r2SCAN predicts that YbPtSn [P-62m] has an energy above the convex hull of 15 meV per atom, a cohesive energy of 4.71 eV atom⁻¹, a density of states at the Fermi level of 1.10 per eV per atom, a band-structure Sommerfeld coefficient γ$_{band}$ of 7.77 mJ/(mol K²), a crystallographic density D$_x$ of 12.52 g/cm³ and an energy of formation including the spin-orbit interaction of -1.060 eV atom⁻¹.

r2SCAN predicts that Y$_4$CoPt [C2/c] has an energy above the convex hull of 64 meV per atom, a cohesive energy of 4.96 eV atom⁻¹, a density of states at the Fermi level of 0.67 per eV per atom, a band-structure Sommerfeld coefficient γ$_{band}$ of 9.54 mJ/(mol K²), a crystallographic density D$_x$ of 6.66 g/cm³ and an energy of formation including the spin-orbit interaction of -0.474 eV atom⁻¹.

r2SCAN gives Ag4Au5 [I4/mmm] an energy above the convex hull of 11 meV per atom, a cohesive energy of 3.24 eV atom⁻¹, a density of states at the Fermi level of 0.27 per eV per atom, a band-structure Sommerfeld coefficient γ$_{band}$ of 5.67 mJ/(mol K²), a crystallographic density D$_x$ of 15.03 g/cm³ and an energy of formation including the spin-orbit interaction of -0.062 eV atom⁻¹.

r2SCAN predicts that Mn$_2$VAl [Fm$\bar{3}$m] has an energy above the convex hull of 0.0 meV per atom, a cohesive energy of 4.04 eV atom⁻¹, a density of states at the Fermi level of 0.42 per eV per atom, a band-structure Sommerfeld coefficient γ$_{band}$ of 3.96 mJ/(mol K²) and a crystallographic density D$_x$ of 5.62 g/cm³.

r2SCAN gives Sr$_2$Zn$_{15}$Ga$_2$ [R$\bar{3}$m] an energy above the convex hull of 67 meV per atom, a cohesive energy of 1.85 eV atom⁻¹, a density of states at the Fermi level of 0.18 per eV per atom, a band-structure Sommerfeld coefficient γ$_{band}$ of 8.2 mJ/(mol K²) and a crystallographic density D$_x$ of 6.80 g/cm³.

r2SCAN gives PdAuAl [Cmcm] an energy above the convex hull of 39 meV per atom, a cohesive energy of 4.29 eV atom⁻¹, a density of states at the Fermi level of 0.27 per eV per atom, a band-structure Sommerfeld coefficient γ$_{band}$ of 1.89 mJ/(mol K²), a crystallographic density D$_x$ of 11.94 g/cm³ and an energy of formation including the spin-orbit interaction of -0.592 eV atom⁻¹.

r2SCAN gives Hf3IrCu2Al3 [P-62m] an energy above the convex hull of 0.0 meV per atom, a cohesive energy of 5.62 eV atom⁻¹, a density of states at the Fermi level of 0.59 per eV per atom, a band-structure Sommerfeld coefficient γ$_{band}$ of 12.51 mJ/(mol K²), a crystallographic density D$_x$ of 10.5 g/cm³ and an energy of formation including the spin-orbit interaction of -0.643 eV atom⁻¹.

r2SCAN gives TiV2PtN [P4/mmm] an energy above the convex hull of 0.0 meV per atom, a cohesive energy of 6.01 eV atom⁻¹, a density of states at the Fermi level of 0.37 per eV per atom, a band-structure Sommerfeld coefficient γ$_{band}$ of 4.40 mJ/(mol K²), a crystallographic density D$_x$ of 9.36 g/cm³ and an energy of formation including the spin-orbit interaction of -1.107 eV atom⁻¹.

r2SCAN predicts that NiRuIr$_2$ [P4/mmm] has an energy above the convex hull of 40 meV per atom, a cohesive energy of 6.30 eV atom⁻¹, a density of states at the Fermi level of 1.17 per eV per atom, a band-structure Sommerfeld coefficient γ$_{band}$ of 11.04 mJ/(mol K²), a crystallographic density D$_x$ of 17.14 g/cm³ and an energy of formation including the spin-orbit interaction of -0.007 eV atom⁻¹.

r2SCAN predicts that Co$_2$RhSn$_3$ [Cmmm] has an energy above the convex hull of 87 meV per atom, a cohesive energy of 4.23 eV atom⁻¹, a density of states at the Fermi level of 0.32 per eV per atom, a band-structure Sommerfeld coefficient γ$_{band}$ of 4.50 mJ/(mol K²), a crystallographic density D$_x$ of 8.86 g/cm³ and an energy of formation including the spin-orbit interaction of -0.114 eV atom⁻¹.

r2SCAN predicts that YScGe2 [Amm2] has an energy above the convex hull of 33 meV per atom, a cohesive energy of 4.88 eV atom⁻¹, a density of states at the Fermi level of 0.47 per eV per atom, a band-structure Sommerfeld coefficient γ$_{band}$ of 4.40 mJ/(mol K²) and a crystallographic density D$_x$ of 5.52 g/cm³.

r2SCAN predicts that Ca$_6$Ag$_2$Al [Fmmm] has an energy above the convex hull of 40 meV per atom, a cohesive energy of 2.61 eV atom⁻¹, a density of states at the Fermi level of 0.58 per eV per atom, a band-structure Sommerfeld coefficient γ$_{band}$ of 12.24 mJ/(mol K²) and a crystallographic density D$_x$ of 2.87 g/cm³.

r2SCAN gives Mg$_2$Ni$_3$Cu [R$\bar{3}$m] an energy above the convex hull of 19 meV per atom, a cohesive energy of 3.68 eV atom⁻¹, a density of states at the Fermi level of 0.71 per eV per atom, a band-structure Sommerfeld coefficient γ$_{band}$ of 10.08 mJ/(mol K²) and a crystallographic density D$_x$ of 6.09 g/cm³.

r2SCAN predicts that Sr$_3$Ni$_3$Ga$_4$ [R3m] has an energy above the convex hull of 0.0 meV per atom, a cohesive energy of 3.54 eV atom⁻¹, a density of states at the Fermi level of 0.25 per eV per atom, a band-structure Sommerfeld coefficient γ$_{band}$ of 5.9 mJ/(mol K²) and a crystallographic density D$_x$ of 5.60 g/cm³.

r2SCAN gives Sr$_2$PdZn$_3$Sn$_4$ [P$\bar{4}$m2] an energy above the convex hull of 43 meV per atom, a cohesive energy of 2.98 eV atom⁻¹, a density of states at the Fermi level of 0.35 per eV per atom, a band-structure Sommerfeld coefficient γ$_{band}$ of 8.3 mJ/(mol K²), a crystallographic density D$_x$ of 6.58 g/cm³ and an energy of formation including the spin-orbit interaction of -0.468 eV atom⁻¹.

r2SCAN gives La6Ru2Rh [C2/m] an energy above the convex hull of 32 meV per atom, a cohesive energy of 5.01 eV atom⁻¹, a density of states at the Fermi level of 0.70 per eV per atom, a band-structure Sommerfeld coefficient γ$_{band}$ of 14.85 mJ/(mol K²) and a crystallographic density D$_x$ of 6.72 g/cm³.